{"formula": "Co6NiTa2Si2", "sg": "P3m1", "xc": "MACE-MPA-0 (machine-learned potential)", "unit cell volume [Å³]": 135.2, "number of formula units Z": 1}
{"formula": "La3NiPt8", "sg": "Cm", "xc": "r2SCAN", "unit cell volume (Z = 2) [Å³]": 462.0}